| formula | symmetry | system | method | remark | result |
|---|---|---|---|---|---|
| β-Al1.25In0.25Ga0.5O3/β-Al0.75Ga1.25O3 on β-Ga2O3(001) | - | - | a dielectric-dependent hybrid with spin–orbit coupling | - | barrier height for electrons going from the first layer to the second layer -0.0152 eV; calculated Eg(first layer) 5.92 eV; calculated Eg(second layer) 5.71 eV |
| ordered Al0.25In0.75Se | Pm-3m | - | r²SCAN+SOC | doubtful: the cell and its end members may not have kept one structure | energy of mixing ΔE_mix (reference states: InSe and AlSe, both in space group Fm-3m) 35.59 meV per atom |
| Mg5HgO6 | C2/m | - | MACE-MPA-0 (machine-learned potential) | - | softest optical mode frequency at q = 0 (negative if unstable) 102.0 cm⁻¹ |
| Ca2Zn3Ga4Al | P-4m2 | - | r2SCAN meta-GGA | - | density of states within about 0.4 eV of the Fermi energy 0.272 states/eV per atom |
| CaCu2O4 | I41/a | Fe on Cu's site | r²SCAN with HSE06 band edges | - | no. of unpaired electrons for defect charge +1 4; no. of unpaired electrons for defect charge 0 3 |
| Ca2N2I | C2/c | - | PET-OMat-S (machine-learned potential) | - | K0 40 GPa |
| SbAt3Cl8 | P-1 | - | r²SCAN+rVV10 | - | mean Sb Bader volume 12.5 Å^3; mean At Bader volume 40.3 Å^3; mean Cl Bader volume 30.6 Å^3 |
| Bi4Al7CrO18 | P2 | - | r²SCAN+U | - | K/μ 1.58; vl 5.94 km s⁻¹; S-wave velocity VS 3.48 km s⁻¹; Debye velocity 3.85 km s⁻¹; Debye temperature θD 500 K; κL,min 1.4 W/(m K) |
| La2NI2Cl | C2/m | - | r²SCAN+rVV10 | - | energy above the ground-state hull 89 meV per atom; cohesive energy 4.98 eV per atom; density 5.32 g cm⁻³; SOC-corrected formation energy -2.060 eV per atom |
| LaCuZnP2 | P3m1 | (11-20) surface, ending in LaCuZnP2 over LaCuZnP2, from the bulk band edges | HSE06 hybrid DFT | - | surface electron affinity χ 3.37 eV |
| B5PAs2Sb2 | Imm2 | (010) surface, 5.2 Å film | r2SCAN meta-GGA | - | surface formation energy 1.42 J m⁻² |
| In2GaAs3 | I-4m2 | conduction electrons | r²SCAN with spin–orbit coupling | The undoped crystal's own electrons and holes change the coefficient by 10 μV/K or more up to 10¹⁸ per cm³ at 600 K and up to 10¹⁸ at 900 K, and the second set's often at heavier doping and lower temperature too. Those values hang on the gap, and on giving electrons and holes the same relaxation time. r2SCAN usually makes a gap too narrow. HSE06 gives these bands a gap of 0.49 eV | peak thermoelectric power factor per relaxation time at 900 K 4.2 ×10¹⁰ W/(m K² s) |
| C6H12Cl2GeSe2 | Cmc21 | holes | r²SCAN with spin–orbit coupling | - | Seebeck coefficient at 900 K and a carrier concentration of 1e+18 cm⁻³ 730 uV/K; Seebeck coefficient at 900 K and a carrier concentration of 1e+19 cm⁻³ 531 uV/K; Seebeck coefficient at 900 K and a carrier concentration of 1e+20 cm⁻³ 332 uV/K; Seebeck coefficient at 900 K and a carrier concentration of 1e+21 cm⁻³ 124 uV/K |
| Ti2TaZn3 | P4/mmm | - | r2SCAN meta-GGA | - | Ti 3d PDOS at EF (states/eV/Ti atom) 0.81; Ta 5d PDOS at EF (states/eV/Ta atom) 0.67; Zn 3d PDOS at EF (states/eV/Zn atom) 0.014 |
| K3Cu(CN)4 (potassium tetracyanocuprate(I)) | R3c | - | r2SCAN meta-GGA | - | electron effective mass in the ab plane 3.8 m₀; electron effective mass along c 5.1 m₀ |
| BaAgTeF | P4/nmm | conduction electrons | HSE06 with spin–orbit coupling | - | Seebeck coefficient at 600 K and a carrier concentration of 1e+18 cm⁻³ -435 uV/K; Seebeck coefficient at 600 K and a carrier concentration of 1e+19 cm⁻³ -244 uV/K; Seebeck coefficient at 600 K and a carrier concentration of 1e+20 cm⁻³ -104 uV/K |
| CeP5O14 | Pmna | - | r²SCAN+U | - | me* (DOS) 27 m₀; NC (300 K) 3.6e+21 cm^-3; gap to the next-higher conduction band in the same spin channel 0.00 eV; energy of the opposite-spin conduction band minimum above the CBM 0.87 eV; DOS effective mass m*_DOS (holes) 26 m₀; effective density of states at the valence band edge at room temperature 3.3e+21 cm^-3 |
| BaZrxBi1−xO3 (x = 0.5) | Pm-3m | random-alloy phase | r2SCAN meta-GGA | - | enthalpy of formation -2.77 eV per atom |
| PtCu2Zn6 | P-3m1 | - | r2SCAN meta-GGA | - | interband ε2 at 3 eV 12; interband ε2 at 5 eV 6.1 |
| zircon-type lutetium orthovanadate | - | vanadium self-interstitial, growth conditions most conducive to defect formation | r²SCAN with HSE06 band edges | - | midgap formation energy -0.34 eV |
| CuInTiTe3 | Cmcm | - | r²SCAN+rVV10 | - | net magnetization 0.00 μB per atom |
| GdAu3O6 | R-3 | - | r2SCAN meta-GGA | - | enthalpy of formation -0.97 eV per atom |
| YPt2In2 | P-3m1 | - | r2SCAN meta-GGA | - | ⟨q_Bader⟩(Y) 1.79 e; ⟨q_Bader⟩(Pt) -1.43 e; ⟨q_Bader⟩(In) 0.53 e |
| MgCoPt2B | P4/mmm | on the lattice of MgCoNi2B | r2SCAN meta-GGA | doubtful: the run may have ended in a false, metastable or unconverged electronic or spin state | K0 358 GPa |
| HfMn4As2 (100) | P4_2/mnm | film thickness 10.4 Å | DFT (PBEsol) | doubtful | average distance from each atom to its closest neighbor 2.426 Å; height difference between the highest and lowest nuclei in the film 10.04 Å; min. internuclear distance 2.325 Å |
| LaCuAl6 | P4/mmm | - | DFT (PBEsol) | - | electron-phonon resistivity at 300 K 23.2 uOhm cm |
| La2AgIn3 | P3m1 | - | DFT (PBEsol) | - | softest optical mode frequency at q = 0 (negative if unstable) 75.91 cm⁻¹ |
| Li6US6 | R-3m | - | r2SCAN meta-GGA | - | calculated spin-orbit-corrected direct band-gap energy 0.77 eV |
| Hg3Zn3S5Se | P3m1 | - | PET-OMAD-S (machine-learned potential) | - | softest optical mode frequency at q = 0 (negative if unstable) 21.36 cm⁻¹; directionally averaged lattice thermal conductivity κL at room temperature 1.688 W/(m K); lattice contribution to the thermal conductivity normal to the c axis at room temperature 2.018 W/(m K); κL along the c axis at room temperature 1.026 W/(m K); average κL at room temperature (isotopically pure) 1.714 W/(m K) |
| Ag2GaAlS4 (101) | I-4 | S termination above Ga, from the bulk band edges | r2SCAN meta-GGA | - | valence band maximum below the vacuum level 6.31 eV |
| magnesioferrite (magnesium ferrite) | - | (110)-oriented surface, half a plane of O termination above half a plane of Fe, half a plane of O and MgFeO2, from the bulk band edges | r²SCAN+U | - | surface electron affinity χ 4.43 eV |
| Sr2FeNbO6 | P4/mmm | - | r²SCAN+U | - | splitting between the top valence band and the next same-spin band 0.45 eV |